{"compound": "interface between Tl (0001) and W-terminated W2B (001)", "method": "r²SCAN+rVV10", "interfacial work of separation [J/m²]": 2.07, "work of adhesion Wad (at most 2γ_metal) [J/m²]": 0.94, "contact angle (CA) [deg]": 0, "interfacial spacing d [Å]": 2.52}
{"compound": "cubic VN (100) deposited on rhombohedral Sb2TeSe2 (0001)", "method": "r²SCAN+rVV10", "remark": "this method failed a lab check: work of separation", "interfacial work of separation [J/m²]": 0.553}
{"compound": "interface between CuAu (101) and LiF (001)", "method": "r²SCAN+rVV10", "remark": "this method failed a lab check: a work of adhesion's change between two substrates", "interfacial work of separation [J/m²]": 0.39, "work of adhesion Wad (at most 2γ_metal) [J/m²]": 0.39, "contact angle (CA) [deg]": 136}
{"compound": "cubic BaF2 (111) deposited on cubic Cs2SnCl6 (111)", "method": "r²SCAN+rVV10", "interfacial work of separation [J/m²]": 0.273, "smallest cross-interface atomic separation [Å]": 2.81, "interface dipole potential step ΔV [eV]": 0.335}
{"compound": "cubic Ni (110) deposited on hexagonal Li3N (10-10)", "method": "r²SCAN+rVV10", "remark": "this method failed a lab check: work of separation", "interfacial work of separation [J/m²]": 2.01}
{"compound": "rhombohedral TiNb3O6 (10-11) deposited on cubic La2Zr2O7 (110)", "method": "r²SCAN+rVV10", "interfacial work of separation [J/m²]": 1.13, "smallest cross-interface atomic separation [Å]": 1.87, "interface dipole potential step ΔV [eV]": 0.88}
{"compound": "F-43m AlAs(110) on Pbca PdSe2(001)", "method": "r²SCAN+rVV10", "interfacial work of separation [J/m²]": 0.410, "smallest cross-interface atomic separation [Å]": 2.61, "interface dipole potential step ΔV [eV]": 0.331}
{"compound": "cubic LuMg (100) deposited on cubic LaMg (100)", "method": "r²SCAN+rVV10", "interfacial work of separation [J/m²]": 1.74, "smallest cross-interface atomic separation [Å]": 3.06, "work function difference (film minus the substrate) [eV]": -0.27}